DFT results

Hole carriers in AgI [F-43m] was studied in HSE06 + SOC, where its Seebeck coefficient (1e+18 cm⁻³ doping, 300 K) equals 505 μV K⁻¹, its Seebeck coefficient (1e+19 cm⁻³ doping, 300 K) equals 309 μV K⁻¹, its Seebeck coefficient (1e+20 cm⁻³ doping, 300 K) equals 132 μV K⁻¹ and its Seebeck coefficient (1e+21 cm⁻³ doping, 300 K) equals 36 μV K⁻¹. AlMo$_6$Ti$_2$ [P-3m1] was studied in r2SCAN, where its magnetization M equals 0.00 μ_B/atom. Co$_3$Si [P6$_3$/mmc] (+3% (10-10) biaxial strain) was studied in GFN1-xTB (tight binding), where its lowest optical-branch frequency at the BZ center (negative for an imaginary mode) equals 91.52 cm-1. Within HSE06 + SOC, LaY2N3 [C2/m] is found to have a relaxation-time-normalized electrical conductivity of the undoped crystal along its most conductive axis at 600 K of 0.00043 ×10¹⁸ per Ω m s, a relaxation-time-normalized electrical conductivity of the undoped crystal along its most conductive axis at 900 K of 0.027 ×10¹⁸ per Ω m s, a σ/τ (no doping, second principal direction, T = 600 K) of 0.00043 ×10¹⁸ per Ω m s, a σ/τ (no doping, second principal direction, T = 900 K) of 0.027 ×10¹⁸ per Ω m s, a smallest principal value of intrinsic σ/τ at 600 K of 0.00042 ×10¹⁸ per Ω m s and a smallest principal value of intrinsic σ/τ at 900 K of 0.026 ×10¹⁸ per Ω m s. AlB2-type YSi$_2$(11-20)/tetragonal InGaSb$_2$(100) [zincblende (110)], lattice match 3 was studied in r²SCAN+rVV10, where its closest atomic contact across the interface equals 2.73 angstrom and its interface dipole (ID) equals -0.513 eV. AgLaO$_3$ [R-3c] was studied in PBEsol, where its volume per atom equals 13.2 Å^3/atom. Within r²SCAN with HSE06 band edges, Zr incorporated on the Y sublattice in InMgYS$_4$ [Imma] (at the chemical potential limit most favorable to the defect) (remark: further charges may be stable) is found to have a defect formation enthalpy with the Fermi energy at midgap of -0.92 eV. Fe incorporated on the Ca sublattice in Ca$_5$Si$_2$N$_6$ [C2/m] (lattice site 4i, frac. coords [0.09, 0, 0.71]) was studied in HSE06, where its ε(2+/1+) − E$_v$ equals 0.07 eV, its E$_c$ − ε(2+/1+) equals 3.65 eV, its ε(1+/0) − E$_v$ equals 1.36 eV, its E$_c$ − ε(1+/0) equals 2.37 eV, its ε(0/1-) − E$_v$ equals 3.16 eV and its E$_c$ − ε(0/1-) equals 0.56 eV. Within r2SCAN, the (101) surface of Mo5SiB2 [I4/mcm] (ending in B over Mo) is found to have an E$_{vac}$ − E$_F$ of 4.51 eV. BiPd$_4$As [C2/c] was studied in r2SCAN, where its plasma frequency equals 4.40 eV, its RMS Fermi velocity equals 5.21 ×10⁵ m/s, its interconnect figure of merit ρλ equals 14.5 ×10⁻¹⁶ Ω m², its smallest intraband plasma frequency equals 3.19 eV, its largest principal plasma frequency equals 5.13 eV and its ρλ product along the best axis equals 10.4 ×10⁻¹⁶ Ω m². TiCrZnS$_4$ [Imma] (absolute temperature 300 K) was studied in r2SCAN, where its frequency at which the normalised accumulated lattice thermal conductivity reaches 50% equals 51 cm-1 and its frequency at which the normalised accumulated lattice thermal conductivity reaches 90% equals 135 cm-1. Within r2SCAN, Al$_4$Cu$_2$Sc$_5$ [Pbam] is found to have a plasma frequency of 2.69 eV, an RMS Fermi velocity of 2.91 ×10⁵ m/s, an interconnect figure of merit ρλ of 23.8 ×10⁻¹⁶ Ω m², a smallest intraband plasma frequency of 1.37 eV, a largest principal plasma frequency of 3.67 eV and a ρλ product along the best axis of 14.2 ×10⁻¹⁶ Ω m². Within HSE06 + SOC, free carriers (electrons) in MgSeO$_3$·2H$_2$O [P2$_1$/c] is found to have a Seebeck coefficient (1e+18 cm⁻³ doping, 300 K) of -599 μV K⁻¹, a Seebeck coefficient (1e+19 cm⁻³ doping, 300 K) of -402 μV K⁻¹, a Seebeck coefficient (1e+20 cm⁻³ doping, 300 K) of -213 μV K⁻¹ and a Seebeck coefficient (1e+21 cm⁻³ doping, 300 K) of -73 μV K⁻¹. Within r²SCAN+rVV10, Sr3Ca3TiS8 [R-3m] (at 600 K) is found to have a Λ$_{median}$ of heat-carrying phonons of 23 nm, a κ-weighted median phonon speed of 2.9 km/s and a median heat-carrier lifetime of 8.0 ps. AlAuW$_2$ [I4/mmm] was studied in r2SCAN, where its volume per atom equals 15.8 Å^3/atom. Within r2SCAN, the (0001) surface plane of D019 Co$_3$W (outermost layer Co3W, subsurface Co3W) is found to have an isotropic surface stress f (tensile positive) of 2.3 N/m. B1 PbS was studied in r²SCAN+D4, where its elastic stiffness coefficient c$_{33}$ equals 144 GPa, its elastic stiffness coefficient c$_{44}$ equals 20.5 GPa and its elastic stiffness coefficient c$_{66}$ equals 20.5 GPa. As measured, it has a C44 of 24.8 GPa (300 K). Within HSE06, Sr$_2$TeF$_2$ [I4/mmm] is found to have a calculated electronic band gap of 3.11 eV. Within PBEsol, CdSiP$_2$ [I-42d] (uniaxially strained by +1.2% along [110]) is found to have a volume per atom of 21.0 Å^3/atom. Within r²SCAN+rVV10, C$_{20}$H$_{16}$Cl$_2$N$_2$O$_4$Zn$_2$ [P-1] is found to have a C 2p electron count per atom (filled states) of 2.8, a mean energy of the filled carbon 2p states measured from the valence band edge of -4.15 eV, an O 2p electron count per atom (filled states) of 4.8, a mean energy of the filled oxygen 2p states measured from the valence band edge of -3.02 eV, a Cl 3p electron count per atom (filled states) of 5.7 and a mean energy of the filled chlorine 3p states measured from the valence band edge of -0.62 eV. Within r2SCAN, alpha-SrGeP$_2$O$_8$ (absolute temperature 600 K) is found to have a 3rd-order/2nd-order force ratio in percent for thermal displacements with classical statistics of 18, a percentage share of four-phonon interactions in the scattering of heat-conducting phonons of 18 and a coherence contribution to lattice thermal conductivity in percent of 29. Within r2SCAN, Rh$_7$Sc$_4$Si$_6$ [Im-3m] is found to have a PDOS(E$_F$) of scandium 3d orbitals per eV per atom of Sc of 0.63, a PDOS(E$_F$) of rhodium 4d orbitals per eV per atom of Rh of 0.33 and a PDOS(E$_F$) of silicon 3p orbitals per eV per atom of Si of 0.32. NiSi64 [R-3m] was studied in r2SCAN, where its electronic band gap at the r2SCAN level without SOC equals 0.53 eV. Within r2SCAN, Al$_2$CoGe [C2/m] (spin polarization neglected) is found to have a volume per atom of 14.6 Å^3/atom.